Calculations on TiCdGdSbO7 (Imma, No. 74) with r2SCAN yield an E above hull of 0.0 meV/atom, an atomization energy per atom of 5.52 eV/atom, a mass density of 6.80 g/cc and a spin-orbit-corrected formation energy per atom of -2.591 eV/atom.
Calculations on Ti2SnO6 (P-31m) with PBEsol (remark: without LO-TO splitting) yield a maximum zone-center phonon frequency (no LO-TO splitting) of 722 1/cm.
Calculations on PtFe3Hf2 (P63/mmc, No. 194) with r2SCAN yield a N_5d(E_F) of Hf in states/(eV·Hf atom) of 0.26, a N_3d(E_F) of Fe in states/(eV·Fe atom) of 0.35 and a N_5d(E_F) of Pt in states/(eV·Pt atom) of 0.15.
With GW (G₀W₀@HSE06), we obtain for VO2(M1) a calculated E_g (direct) of 1.95 eV, a calculated E_g (with SOC) of 1.72 eV, an energy separation between the spin-up and spin-down valence band maxima of 0.80 eV, an energy separation between the spin-up and spin-down conduction band minima of 0.72 eV, a quasiparticle weight at the valence band maximum of 0.73 and a quasiparticle renormalization factor Z at the CBM of 0.74. In the lab, it shows an optical gap of 0.62 eV (monoclinic, semiconducting phase, just below the 340 K transition, optical measurements).
Calculations on Hf2TaS4TeSe (Cm, No. 8) with PET-OMat-S (machine-learned potential) (remark: doubtful: it includes the strain energy of another functional's geometry) yield an enthalpy of mixing ΔH_mix from the Cm end members TaHf2S4Se2 and TaHf2S4Te2 of 0.396 meV/atom.
Calculations on a tetragonal NbPd3(001)/monoclinic ZnAs2(100) junction with r2SCAN+rVV10 yield a minimum atom–atom distance between film and substrate of 2.45 Å and an interface dipole barrier of 0.80 eV.
With band alignment in G0W0 (on r2SCAN's bands), we obtain for the (112) surface plane of Zn2TeS (P-4m2, No. 115) an IP (G0W0, most stable surface) of 6.35 eV and a depth of the G0W0 quasiparticle conduction band edge below the vacuum level of 4.07 eV.
With r2SCAN, we obtain for PtRhNi4 (P4/mmm, No. 123) (remark: metallic, and in good metals electrons carry most of the heat) a Pugh's ratio B/G of 2.23, a longitudinal sound velocity of 5.45 km/s, a transverse acoustic velocity of 2.89 km/s, a mean sound velocity v_m of 3.23 km/s, a T_Debye of 418 K and a κ_ph,min of 1.2 W m-1 K-1.
With r2SCAN, we obtain for the 193Ir Mössbauer resonance in ZnPdIrZr (F-43m, No. 216) an Ir isomer shift δ (vs. Ir metal) of 1.01 mm/s and an Ir Mössbauer ΔE_Q of 0.00 mm/s.
Calculations on BaHBrCl (Pm) with HISS+SOC yield a V/N of 26.9 Å3/atom.
With r2SCAN+U, we obtain for Mg5NiO6 (C2/m) an E above hull of 4 meV/atom and a mass density of 4.13 g/cc.
Calculations on InGeMoO6 (P42nm, No. 102) with r2SCAN+U yield a conduction-band effective mass of 2.40 m₀.
With rVV10, we obtain for Bi4GaSe7 (P-3m1, No. 164) a formation energy of -0.36 eV/atom.
With r2SCAN+U+rVV10, we obtain for CuKCsCl4 (P21/m, No. 11) a Curie–Weiss temperature of -2.5 K.
With r2SCAN, we obtain for AuK3Ge4 (Pmmn, No. 59) an electron Fröhlich coupling constant of 1.20, a polaron binding energy for electrons of 15 meV, a polaron effective mass m*_p (electron) of 0.71 m₀ and an effective LO phonon energy ħω_LO of 12 meV.
With HSE06, we obtain for PtPb2F8 (C2/m, No. 12) a calculated E_gap of 3.37 eV.